| compound | space group | theory | lowest Γ-point optical phonon frequency (r2SCAN, negative if imaginary) [1/cm] | highest Γ-point phonon frequency without LO-TO splitting (r2SCAN) [1/cm] | lowest phonon frequency at cell-doubling wave vectors from r2SCAN (negative values denote imaginary modes) [1/cm] | largest imaginary phonon frequency (r2SCAN, given as negative, 0 if none) [1/cm] | maximum phonon wavenumber at the r2SCAN level [1/cm] | r2SCAN phonon frequency averaged over all modes [1/cm] |
|---|---|---|---|---|---|---|---|---|
| YB$_{12}$ | Fm-3m | r2SCAN+rVV10, harmonic | 191 | 1058 | 181 | 0 | 1058 | 631 |